Simulation summary

sodium strontium gallium phosphide (Na3Sr3GaP4) in P6_3mc, #186; r2SCAN+rVV10; elastic tensor component C11: 75.7 GPa; elastic tensor component C12: 26.5 GPa; elastic tensor component C13: 21.7 GPa; elastic tensor component C33: 85.2 GPa; elastic tensor component C44: 26.7 GPa
Ta3VRu2 intermetallic in Cmmm, #65; r2SCAN; elastic tensor component C44: 76.7 GPa; elastic tensor component C55: 78.8 GPa; elastic tensor component C66: 126 GPa
magnesium tantalum nickel antimonide (Mg2TaNi3Sb3) in Cc, #9; r2SCAN; elastic tensor component C11: 207 GPa; elastic tensor component C12: 62.9 GPa; elastic tensor component C13: 63.8 GPa; elastic tensor component C22: 208 GPa; elastic tensor component C23: 65.7 GPa; elastic tensor component C33: 209 GPa
LaCuW2O8 in P-1; r2SCAN; elastic tensor component C24: 9.1 GPa; elastic tensor component C25: 1.2 GPa; elastic tensor component C26: 0.3 GPa; elastic tensor component C34: 4.1 GPa; elastic tensor component C35: 2.1 GPa; elastic tensor component C36: 16.3 GPa
Fe(CO3)2 in P-3; r2SCAN+U+rVV10; elastic tensor component C11: 142 GPa; elastic tensor component C12: 16.5 GPa; elastic tensor component C13: 15.0 GPa; elastic tensor component C33: 49.6 GPa; elastic tensor component C44: 12.7 GPa; elastic tensor component C14: -2.9 GPa
V8MoRu2 intermetallic in C2/m, #12; r2SCAN; elastic tensor component C46: -29.6 GPa
TiWCr4 intermetallic in F-43m, #216; r2SCAN; elastic tensor component C11: 343 GPa; elastic tensor component C12: 213 GPa; elastic tensor component C44: 96.4 GPa
ZrNi3Si2 in C2/m; r2SCAN; elastic tensor component C44: 114 GPa; elastic tensor component C55: 83.1 GPa; elastic tensor component C66: 99.9 GPa; elastic tensor component C15: 9.2 GPa; elastic tensor component C25: 11.7 GPa; elastic tensor component C35: -16.9 GPa
Ni9Ge2Sb in P4/mmm, #123; r2SCAN; elastic tensor component C11: 307 GPa; elastic tensor component C12: 152 GPa; elastic tensor component C13: 156 GPa; elastic tensor component C33: 301 GPa; elastic tensor component C44: 106 GPa; elastic tensor component C66: 104 GPa
iron cobalt boride (FeCoB2) in P2_1/m, #11; r2SCAN; elastic tensor component C11: 450 GPa; elastic tensor component C12: 186 GPa; elastic tensor component C13: 167 GPa; elastic tensor component C22: 494 GPa; elastic tensor component C23: 205 GPa; elastic tensor component C33: 397 GPa
barium gold silicide (BaAu3Si2) in C2/m, #12; r2SCAN; elastic tensor component C44: 47.8 GPa; elastic tensor component C55: 44.7 GPa; elastic tensor component C66: 19.6 GPa; elastic tensor component C15: 24.9 GPa; elastic tensor component C25: -16.3 GPa; elastic tensor component C35: -17.9 GPa
Sr4Ca3Pd2 intermetallic in C2/m, #12; r2SCAN; elastic tensor component C11: 31.9 GPa; elastic tensor component C12: 15.3 GPa; elastic tensor component C13: 14.0 GPa; elastic tensor component C22: 40.8 GPa; elastic tensor component C23: 15.0 GPa; elastic tensor component C33: 26.4 GPa
calcium yttrium zinc silicide (CaY2Zn4Si4) in Immm, #71; r2SCAN; elastic tensor component C44: 58.2 GPa; elastic tensor component C55: 56.5 GPa; elastic tensor component C66: 51.9 GPa
indium gallium vanadium oxide (In2GaVO6) in R3, #146; r2SCAN+U; elastic tensor component C11: 317 GPa; elastic tensor component C12: 192 GPa; elastic tensor component C13: 121 GPa; elastic tensor component C33: 252 GPa; elastic tensor component C44: 63.1 GPa; elastic tensor component C14: 16.1 GPa
C10H8CoN2O6V2 in P-1, #2; r2SCAN+rVV10; elastic tensor component C45: -1.4 GPa; elastic tensor component C46: -1.1 GPa; elastic tensor component C56: 2.0 GPa
Sc4SnBiTe2 in P2/m; r2SCAN+rVV10; elastic tensor component C46: 17.9 GPa
strontium tungsten oxide (Sr3W2O9) in C2/c, #15; r2SCAN; elastic tensor component C11: 229 GPa; elastic tensor component C12: 64.3 GPa; elastic tensor component C13: 63.9 GPa; elastic tensor component C22: 179 GPa; elastic tensor component C23: 54.1 GPa; elastic tensor component C33: 192 GPa
ZnIn3AsTe4 in P1, #1; r2SCAN+rVV10; elastic tensor component C45: 0.2 GPa; elastic tensor component C46: 0.5 GPa; elastic tensor component C56: 0.5 GPa
strontium calcium palladium germanide (SrCaPd5Ge2) in P4/mmm, #123; r2SCAN; elastic tensor component C11: 120 GPa; elastic tensor component C12: 67.8 GPa; elastic tensor component C13: 82.4 GPa; elastic tensor component C33: 121 GPa; elastic tensor component C44: 40.0 GPa; elastic tensor component C66: 21.3 GPa
BaVF7 in P21/m; r2SCAN; elastic tensor component C11: 55.5 GPa; elastic tensor component C12: 30.5 GPa; elastic tensor component C13: 24.1 GPa; elastic tensor component C22: 93.3 GPa; elastic tensor component C23: 32.8 GPa; elastic tensor component C33: 84.7 GPa
ordered ZnTe0.8Se0.2 in P3m1, #156; r2SCAN+rVV10 and r2SCAN; elastic tensor component C11: 89.9 GPa; elastic tensor component C12: 40.5 GPa; elastic tensor component C13: 29.9 GPa; elastic tensor component C33: 109 GPa; elastic tensor component C44: 20.6 GPa; elastic tensor component C14: 0.3 GPa
Ti2ZnAl intermetallic in P4/mmm, #123; r2SCAN; elastic tensor component C11: 165 GPa; elastic tensor component C12: 101 GPa; elastic tensor component C13: 71.1 GPa; elastic tensor component C33: 203 GPa; elastic tensor component C44: 110 GPa; elastic tensor component C66: 96.5 GPa
Ag2Au3Zn4 intermetallic in C2/m, #12; r2SCAN; elastic tensor component C44: 24.0 GPa; elastic tensor component C55: 22.3 GPa; elastic tensor component C66: 38.9 GPa; elastic tensor component C15: 21.8 GPa; elastic tensor component C25: -27.6 GPa; elastic tensor component C35: 1.5 GPa
SnAsSe4 in C2/m, #12; r2SCAN+rVV10; elastic tensor component C11: 28.6 GPa; elastic tensor component C12: 19.8 GPa; elastic tensor component C13: 24.9 GPa; elastic tensor component C22: 101 GPa; elastic tensor component C23: 34.2 GPa; elastic tensor component C33: 79.9 GPa
NiPt3Zn2 intermetallic in P4/mmm, #123; r2SCAN (remark: elastically unstable); elastic tensor component C11: 140 GPa; elastic tensor component C12: 273 GPa; elastic tensor component C13: 185 GPa; elastic tensor component C33: 283 GPa; elastic tensor component C44: 98.6 GPa; elastic tensor component C66: 123 GPa
Cu3AsSe4 in P-43m, #215; r2SCAN; elastic tensor component C11: 88.7 GPa; elastic tensor component C12: 58.5 GPa; elastic tensor component C44: 27.4 GPa
CaLaPt2In4 intermetallic in Amm2, #38; r2SCAN; elastic tensor component C11: 102 GPa; elastic tensor component C12: 79.6 GPa; elastic tensor component C13: 57.4 GPa; elastic tensor component C22: 136 GPa; elastic tensor component C23: 59.2 GPa; elastic tensor component C33: 107 GPa
Nb2Ni intermetallic in I4/mcm, #140; r2SCAN; elastic tensor component C11: 294 GPa; elastic tensor component C12: 176 GPa; elastic tensor component C13: 140 GPa; elastic tensor component C33: 326 GPa; elastic tensor component C44: 70.2 GPa; elastic tensor component C66: 45.5 GPa
TlHPO3 in P2_1/c, #14; r2SCAN; elastic tensor component C44: 19.1 GPa; elastic tensor component C55: 13.7 GPa; elastic tensor component C66: 12.1 GPa; elastic tensor component C15: -0.8 GPa; elastic tensor component C25: -3.9 GPa; elastic tensor component C35: 0.1 GPa
barium aluminum telluride (Ba2AlTe4) in P2_1/m, #11; r2SCAN+rVV10; elastic tensor component C11: 42.3 GPa; elastic tensor component C12: 14.0 GPa; elastic tensor component C13: 22.6 GPa; elastic tensor component C22: 78.5 GPa; elastic tensor component C23: 15.8 GPa; elastic tensor component C33: 48.2 GPa
Ag2Au intermetallic in Cm, #8; r2SCAN; elastic tensor component C11: 167 GPa; elastic tensor component C12: 90.4 GPa; elastic tensor component C13: 96.3 GPa; elastic tensor component C22: 160 GPa; elastic tensor component C23: 102 GPa; elastic tensor component C33: 153 GPa
LuCoO3 perovskite in Pnma, #62; r2SCAN+U; elastic tensor component C44: 96.3 GPa; elastic tensor component C55: 144 GPa; elastic tensor component C66: 136 GPa